DFT results

| crystal | space group | theory | remark | total magnetic moment [μB per formula unit] |
|---|---|---|---|---|
| NiFeTe | P3̄m1, #164 | r²SCAN+rVV10 | - | 3.26 |
| AlHg₂NaO₄ | P4₂/mcm, #132 | r2SCAN meta-GGA | - | 0.00 |
| Mn₃MoC | P4̄m2, #115 | r2SCAN meta-GGA | - | 0.00 |
| (HCl)(C₆HO₂Cl₃) | P1, #1 | r²SCAN+D4 | - | 0.00 |
| V2AgAl | Pmma | r2SCAN meta-GGA | - | 0.00 |
| Ni₃Pt₂Co | C2/m, #12 | DFT (PBE) | - | 4.53 |
| SnMnF₆ | Fm3̄m, #225 | MGGAC | not the ground state | 5.00 |
| GaNaCs₂OS₂ | P2₁/c, #14 | r2SCAN meta-GGA | - | 0.00 |
| Pd₂C | P3̄1m, #162 | r2SCAN meta-GGA | - | 0.00 |
| Ti3Fe4Ga | P4/mmm | r2SCAN meta-GGA | - | 4.18 |
| InPdV | P6₃/mmc, #194 | DFT (PBE) | - | 0.00 |
| cesium metatitanate (Cs₂TiO₃) | Cmcm, #63 | HSE06 hybrid DFT | - | 0.00 |
| Pb₇TlTe₈ | Fm3̄m, #225 | r²SCAN+rVV10 | - | 0.00 |
| tetragonal potassium azide | - | r2SCAN meta-GGA | - | 0.00 |
| W₂PbRaO₈ | I4̄, #82 | r2SCAN meta-GGA | - | 0.00 |
| BiRbF₄ | P2₁, #4 | rev-vdW-DF2 | - | 0.00 |
| CoMn₂As | I4₁/amd, #141 | r2SCAN meta-GGA | - | 1.25 |
| ReLaO₂N₂ | C2/c, #15 | HSE06 hybrid DFT | - | 0.00 |
| Ti₄YSrBaKO₁₂ | P2/c, #13 | HSE06 hybrid DFT | - | 0.00 |
| In₃ZnAsSe₄ | R3m, #160 | r2SCAN meta-GGA | - | 0.00 |
| IrSi₅As₃ | P1, #1 | DFT-LDA | - | 0.00 |
| Bi₂Au₄S | Pm, #6 | r²SCAN+rVV10 | - | 0.00 |
| HfIrSi | Pnma | r2SCAN meta-GGA | - | 0.00 |
| B1 strontium monotelluride | - | r²SCANh | - | 0.00 |
| SnF₂·H₂O | Cm, #8 | r²SCAN+rVV10 | - | 0.00 |
| BaAu | Fm-3m | r2SCAN meta-GGA | - | 0.00 |
| ZnIn2Se3 | P3m1 | r2SCAN meta-GGA | - | 0.00 |
| Pd₄Ni₄PtFeCo₂ | P1, #1 | DFT (PBEsol) | another spin order may be lower | 11.25 |
| Al₂La₄N₃ | P3̄m1, #164 | DFT (PBEsol) | - | 0.00 |
| Rh₂CrMg | P4/mmm, #123 | AM05 | other calculations of this phase find no net moment | 2.23 |
| FeMnNiF₆ | P312, #149 | r²SCAN+U | - | 7.00 |
| Zn₃Dy₃Si₂Ge | P6̄2m, #189 | DFT (PBEsol) | another spin order may be lower | 13.91 |